| compound | symmetry | theory | result |
|---|---|---|---|
| orthorhombic Ag₃AsSe₄ | No. 31 | r2SCAN | shear modulus 11 GPa; Young's modulus 30 GPa |
| Eu5Pd2 | C2/c | r2SCAN | shear modulus 13.2 GPa; Young's modulus 34.5 GPa; Poisson ratio 0.30; density 7.28 g/cm³; hydrostatic bulk modulus 29.0 GPa; universal anisotropy index 0.48 |
| cubic CrPS | No. 198 | r2SCAN | shear modulus 73.9 GPa; Young's modulus 180 GPa; Poisson ratio 0.22; density 3.89 g/cm³; hydrostatic bulk modulus 107 GPa; universal anisotropy index 0.21 |
| trigonal DyLuO₂S | No. 156 | r2SCAN | shear modulus 74 GPa; Young's modulus 188 GPa |